* NiRh2 (Immm, #71): r2SCAN states at the Fermi level per eV per atom of its element (Ni 3d) 1.07, states at the Fermi level per eV per atom of its element (Rh 4d) 1.47
* La3IrAg2 (Cmmm): r2SCAN states at the Fermi level per eV per atom of its element (La 5d) 1.01, states at the Fermi level per eV per atom of its element (La 4f) 0.12, states at the Fermi level per eV per atom of its element (Ir 5d) 0.37, states at the Fermi level per eV per atom of its element (Ag 4d) 0.061